Calculated properties

At the r2SCAN+U level, K₂Mn₅O₁₀ [C2/m, No. 12] shows a mass density of 4.36 g/cc.
Experiment gives LiAlO2 (P41212) a density of 2.615 g/cm³ (γ). According to r²SCAN, lithium aluminate (LiAlO₂) [P4₁2₁2, No. 92] has a mass density of 2.63 g/cc, an energy relative to competing phases of 14 meV/atom and a cohesive energy of the solid of 5.67 eV/atom.
At the r2SCAN+rVV10 level, Sr₃As₁₁P₃ [P1, No. 1] shows a mass density of 4.36 g/cc, an energy relative to competing phases of 115 meV/atom and a cohesive energy of the solid of 3.37 eV/atom.
In experiments on BaSnO3 (Pm-3m), the density is 7.24 g/cm³ (cubic, 298 K). At the GGA-PBE level, cubic BaSnO3 [Pm-3m] shows a mass density of 6.93 g/cc and a cohesive energy of the solid of 5.05 eV/atom.
At the r²SCAN level, Eu2GaAl3 [R-3m] shows a mass density of 5.88 g/cc, an energy relative to competing phases of 15 meV/atom, a cohesive energy of the solid of 3.47 eV/atom and a total density of states (TDOS) at EF of 0.73 per eV per atom.
In experiments on Ag (Fm-3m), the density is 10.5 g/cm³ (bulk) and a = 4.09 Å (fcc, 300 K, derived from recommended density). At the GGA-PBEsol level, fcc silver shows a mass density of 10.76 g/cc, a mean distance to the closest neighbouring atom of 2.866 Å, a unit cell dimension a of 4.053 Å and an average distance from the Ag site to its 12 nearest neighbors of 2.866 Å.
According to r2SCAN+rVV10, Hg₃UO₆ [R3̄, No. 148] has a mass density of 9.89 g/cc, an energy relative to competing phases of 175 meV/atom and a cohesive energy of the solid of 3.92 eV/atom.
At the GGA-PBE level, Sr₃Al₂Si₄ [P3̄m1, No. 164] shows a mass density of 3.25 g/cc, an energy relative to competing phases of 15 meV/atom, a cohesive energy of the solid of 3.70 eV/atom and a total density of states (TDOS) at EF of 0.41 per eV per atom.